First-principles data

compound; symmetry; case; method; result
Ca2NiIr3Ga4; P-4m2, tetragonal; -; DFT (r2SCAN); bulk resistivity times mean free path along the axis where the product is largest 26.0 ×10⁻¹⁶ Ω m²
platinum; R-3m, rhombohedral; +2% (0001) biaxial strain, out-of-plane dimension fixed; TM; "electronic DOS in a window of about ±0.2 eV centered on the Fermi energy 1.971 states/eV per atom; Fermi velocity averaged over the Fermi surface 3.180 10⁵ m/s; elastic strain energy 23.50 meV per atom; avg. in-plane stress (+ = tension) 11.29 GPa"
SnO/MgAl2Se4 van der Waals heterostructure; -; -; r²SCAN+rVV10 with HSE06 band edges; conduction band offset ΔE_c (positive if lower in the bottom layer) 1.13 eV
CaHfGeO5; C2/c, monoclinic; -; hybrid DFT (HSE06); calculated electronic band gap 5.62 eV
CdSb2(211) surface; I4122, tetragonal; outermost layer a half layer of Cd, subsurface Sb; r²SCAN+rVV10; "surface energy γ̄ (mean of top and bottom surfaces) 0.60 J m-2; isotropic part of the mean tensile surface stress 0.5 N/m"
Mg2RuGa3; Cmcm; -; DFT (r2SCAN); mean imaginary part of the interband dielectric function from 800 to 2500 nm 24
Sr2Au6Ge3; P-62m, hexagonal; -; DFT (r2SCAN); D(E_F) with spin-orbit interaction 0.42 per eV per atom
Na4LiF5; I4/m, tetragonal; -; r²SCAN+rVV10; magnetic moment per atom 0.00 μB/atom
TiNbMn2; Fm-3m, cubic; -; DFT (r2SCAN); "Ti 3d partial density of states at the Fermi level per eV per Ti atom 0.25; Nb 4d partial density of states at the Fermi level per eV per Nb atom 0.23; Mn 3d partial density of states at the Fermi level per eV per Mn atom 0.53"
Sr2Zn3Ga5; Ibam; -; DFT (r2SCAN); "shortest Zn–Ga bond length 2.52 Å; shortest Ga–Ga bond length 2.61 Å; shortest Sr–Ga bond length 3.29 Å"
In4NPAs2; P3m1; -1.5% biaxial strain in the (10-10) plane; SevenNet-0 (machine-learned potential); wavenumber of the lowest-lying optical phonon at the Brillouin zone centre (negative if imaginary) 21.06 cm^-1
IrRh3; Pm-3m, cubic; -; HSE12s; calculated electronic band gap 0.00 eV
VHP2O7; P21, monoclinic; -; r²SCAN+U; "Curie temp. 3.3 K; mean-field estimate of the ordering temperature 4.3 K; Curie–Weiss temperature 4.3 K; magnon energy bandwidth 2.2 meV; spin-wave stiffness coefficient 5.7 meV Å²; exchange stiffness parameter 0.04 pJ/m"
Ti8In2Sb; C2/m; -; DFT (r2SCAN); maximum sphere-projected spin moment 0.88 μ_B
NaAl6Sb7Te8Cl24; P1, triclinic; -; r²SCAN+rVV10; formation energy from the elements -1.26 eV atom⁻¹
Cu2FeSnSe4; I-42m; (101) surface, ending in Se over Cu, from the bulk band edges; hybrid DFT (HSE06); surface electron affinity 5.10 eV